1. Hf2Si (101) deposited on hexagonal MoS2 (0001): r2SCAN+rVV10 with HSE06 band edges (remark: this method failed a lab check: a barrier's change between two metals on one substrate) n-type Schottky barrier height 0.55 eV, p-type Schottky barrier height 0.90 eV
2. Ho on CdTe(001): r2SCAN with HSE06 band edges (remark: this method failed a lab check: a barrier's change between two contacts on one III–V crystal; this method failed a lab check: a barrier's change between two nitrides or other such compounds on Si or Ge; 4f levels left out) n-type Schottky barrier height -0.192 eV, p-type Schottky barrier height 1.43 eV
3. interface between Y (0001) and YOF (0001) (rhombohedral oxyfluoride type): r2SCAN+rVV10 with HSE06 band edges n-type Schottky barrier height 1.42 eV
4. Ta2C (01-11) deposited on MgGeAs2 (100): r2SCAN+rVV10 with HSE06 band edges (remark: this method failed a lab check: a barrier's change between two metals on one substrate) n-type Schottky barrier height 1.07 eV, p-type Schottky barrier height 0.448 eV